Calculated properties

| Compound | Symmetry | Theory | Result |
|---|---|---|---|
| Y3SnN | Cmcm | r2SCAN | cell volume V (Z = 4) 453.2 Å³ |
| Ti8N | P42/mnm | r2SCAN | cell volume V 284.2 Å³; number of formula units Z 2; volume per atom 15.79 Å³ |
| Te6O11Cl2 | Cmcm | r2SCAN+rVV10 | cell volume V 1218 Å³; number of formula units Z 4 |
| TiGa | Pm-3m | rev-vdW-DF2 | cell volume V 31.25 Å³; number of atoms in the cell 2 |
| La2YAlBr3 | P4/mmm | vdW-DF2 | cell volume V (7 atoms) 240.5 Å³; volume per atom 34.36 Å³ |
| CsMgN3O6 | R3 | r2SCAN-L | cell volume V (hexagonal axes, 33 atoms) 442.3 Å³; volume per atom 13.40 Å³ |
| Ag2ZnAlTe4 | Aem2 | r2SCAN | cell volume V (32 atoms) 969.4 Å³; volume per atom 30.30 Å³ |
| Mg2ZrRh | P4mm | PBEsol | cell volume V (4 atoms) 76.59 Å³ |
| TaMo3 | P4/nmm | PBEsol | cell volume V (8 atoms) 126.8 Å³ |
| NbNi2 | Immm | r2SCAN | cell volume V 76.98 Å³; number of atoms in the cell 6 |
| Ag2CuF4 | P2_1/c | PBE | cell volume V (Z = 2) 207.5 Å³; volume per atom 14.82 Å³ |
| PbSrHf2O6 | I-42m | MACE-MPA-0 (machine-learned potential) | cell volume V (20 atoms) 281.8 Å³ |
| CuHg2InS4 | Pmn2_1 | r2SCAN | cell volume V (Z = 2) 375.4 Å³ |
| HfTi3C2As2 | P3m1 | PET-MAD-S 1.6 (machine-learned potential) | cell volume V (8 atoms) 111.1 Å³ |
| ScSCl | Pmmn | PBE | cell volume V (6 atoms) 163.0 Å³ |
| CaMgCl4 | C2/m | PBE+D4 | cell volume V 297.3 Å³; number of atoms in the cell 12; volume per atom 24.77 Å³ |